Computed values

PBEsol+DMFT predicts that tetragonal Co2 Cr2 Ta1 V3 (space group I4mm) has a linear specific heat coefficient γ of 29.320 mJ/(mol K²).
r²SCAN predicts that HfZr2Pd2 (space group P4/mbm) has a convex hull distance ΔE_hull of 68 meV/atom, an E_coh per atom of 5.70 eV atom⁻¹, a N(EF) of 0.89 per eV per atom, a band value of the electronic specific heat coefficient of 10.45 mJ/(mol K²), a mass per unit volume of 9.71 g cm⁻³ and a SOC-corrected formation energy of -0.508 eV atom⁻¹.
PBEsol+DMFT predicts that hexagonal B4 Sc1 Ti1 (space group P6/mmm) has a linear specific heat coefficient γ of 3.714 mJ/(mol K²).
r2SCAN+rVV10 gives monoclinic silicon monoselenide (SiSe) (space group C2) a convex hull distance ΔE_hull of 99 meV/atom, an E_coh per atom of 4.04 eV atom⁻¹, a N(EF) of 0.03 per eV per atom, a band value of the electronic specific heat coefficient of 0.14 mJ/(mol K²) and a mass per unit volume of 3.39 g cm⁻³.
r²SCAN predicts that tetragonal Ga1 Mg4 Sn5 (space group P4/mmm) has a convex hull distance ΔE_hull of 145 meV/atom, an E_coh per atom of 2.61 eV atom⁻¹, a N(EF) of 0.37 per eV per atom, a band value of the electronic specific heat coefficient of 8.7 mJ/(mol K²), a mass per unit volume of 5.39 g cm⁻³ and a SOC-corrected formation energy of -0.013 eV atom⁻¹.
r²SCAN gives LaB2O4Cl (space group P-1) a CV at 50 K of 26.4 J/(mol K), a CV at 100 K of 64.0 J/(mol K), a CV at 200 K of 104.0 J/(mol K), a CV at 298 K of 128.0 J/(mol K), a CV at 600 K of 167.2 J/(mol K) and a CV at 1000 K of 185.6 J/(mol K).
PBEsol+DMFT predicts that tetragonal B1 Hf1 In1 Ti2 (space group P4/mmm) has a linear specific heat coefficient γ of 9.685 mJ/(mol K²).
r²SCAN gives tetragonal Au2 Lu1 (space group I4/mmm) a convex hull distance ΔE_hull of 0.0 meV/atom, an E_coh per atom of 4.64 eV atom⁻¹, a N(EF) of 0.31 per eV per atom, a band value of the electronic specific heat coefficient of 2.19 mJ/(mol K²), a mass per unit volume of 15.91 g cm⁻³ and a SOC-corrected formation energy of -0.933 eV atom⁻¹.
r2SCAN+rVV10 predicts that amorphous C95H5 at 2.440 g/cm³ (remark: a learned potential made the glass) has a S_vib(300 K) of 0.630 k_B per atom and a vibrational zero-point energy of 174 meV/atom.
r²SCAN gives ScZn2 (space group P63/mmc) a CV at 50 K of 21.9 J/(mol K), a CV at 100 K of 51.0 J/(mol K), a CV at 200 K of 67.5 J/(mol K), a CV at 298 K of 71.4 J/(mol K), a CV at 600 K of 73.8 J/(mol K) and a CV at 1000 K of 74.4 J/(mol K).
r²SCAN predicts that orthorhombic Ca1 Ga6 Y1 (space group Pmm2) has a convex hull distance ΔE_hull of 114 meV/atom, an E_coh per atom of 3.34 eV atom⁻¹, a N(EF) of 0.34 per eV per atom, a band value of the electronic specific heat coefficient of 6.40 mJ/(mol K²) and a mass per unit volume of 5.75 g cm⁻³.
r²SCAN gives tetragonal Ag4 Ca3 In1 (space group P4/mmm) a convex hull distance ΔE_hull of 99 meV/atom, an E_coh per atom of 2.78 eV atom⁻¹, a N(EF) of 0.50 per eV per atom, a band value of the electronic specific heat coefficient of 9.36 mJ/(mol K²) and a mass per unit volume of 5.92 g cm⁻³.
r²SCAN gives BaFeN2 (space group C2/c) a CV at 50 K of 22.8 J/(mol K), a CV at 100 K of 42.8 J/(mol K), a CV at 200 K of 67.2 J/(mol K), a CV at 298 K of 80.4 J/(mol K), a CV at 600 K of 94.0 J/(mol K) and a CV at 1000 K of 97.6 J/(mol K).
r2SCAN+rVV10, harmonic predicts that cubic As4 Sn3 (space group P-43m) has a ratio of the frequencies just above and just below the lowest phonon gap in r2SCAN (1 for a gapless spectrum) of 1, a r2SCAN-calculated energy of zero-point motion of 26.8 meV/atom and a r2SCAN vibrational entropy at 298 K of 270.2 J/(mol K).
r²SCAN predicts that CaScSn6 (space group P4/mmm) has a convex hull distance ΔE_hull of 88 meV/atom, an E_coh per atom of 3.50 eV atom⁻¹, a N(EF) of 0.40 per eV per atom, a band value of the electronic specific heat coefficient of 7.60 mJ/(mol K²), a mass per unit volume of 6.52 g cm⁻³ and a SOC-corrected formation energy of -0.292 eV atom⁻¹.
PBEsol+DMFT predicts that orthorhombic Mo1 N1 Zr1 (space group Pmn21) has a linear specific heat coefficient γ of 4.515 mJ/(mol K²).
r2SCAN, harmonic gives Zr2Sn (space group P63/mmc) a ratio of the frequencies just above and just below the lowest phonon gap in r2SCAN (1 for a gapless spectrum) of 1, a r2SCAN-calculated energy of zero-point motion of 27.2 meV/atom and a r2SCAN vibrational entropy at 298 K of 106.8 J/(mol K).
r²SCAN predicts that La8RhIr5 (space group I-4) has a convex hull distance ΔE_hull of 3 meV/atom, an E_coh per atom of 5.94 eV atom⁻¹, a N(EF) of 0.65 per eV per atom, a band value of the electronic specific heat coefficient of 21.4 mJ/(mol K²), a mass per unit volume of 9.94 g cm⁻³ and a SOC-corrected formation energy of -0.722 eV atom⁻¹.
PBEsol+DMFT gives PdPtNi6 (space group P-6m2) (1 + 1 superlattice) a linear specific heat coefficient γ of 133.68 mJ/(mol K²).
PBEsol+DMFT predicts that rhombohedral Co1 Ga1 (space group R-3m) has a linear specific heat coefficient γ of 3.750 mJ/(mol K²).
r²SCAN gives glassy Mo–Si–N (36 at.% Mo, 17 at.% Si and 47 at.% N) (remark: a learned potential made the glass) a S_vib(300 K) of 2.06 k_B per atom and a vibrational zero-point energy of 77.9 meV/atom.
r2SCAN+rVV10 predicts that glassy In–Se (19 at.% In and 81 at.% Se) (remark: a learned potential made the glass) has a S_vib(300 K) of 5.26 k_B per atom and a vibrational zero-point energy of 23.5 meV/atom.
r2SCAN+rVV10 predicts that monoclinic Bi5 In7 Sn1 (space group Cm) has a convex hull distance ΔE_hull of 91 meV/atom, an E_coh per atom of 2.61 eV atom⁻¹, a N(EF) of 0.44 per eV per atom, a band value of the electronic specific heat coefficient of 13.5 mJ/(mol K²), a mass per unit volume of 8.48 g cm⁻³ and a SOC-corrected formation energy of 0.058 eV atom⁻¹.
r²SCAN gives Mg8Pt4B (space group Fd-3m) an entropy of lattice vibrations at 50 K of 47 J/(mol K), an entropy of lattice vibrations at 100 K of 139 J/(mol K), an entropy of lattice vibrations at 200 K of 296 J/(mol K), an entropy of lattice vibrations at 298 K of 408 J/(mol K), an entropy of lattice vibrations at 600 K of 623 J/(mol K) and an entropy of lattice vibrations at 1000 K of 785 J/(mol K).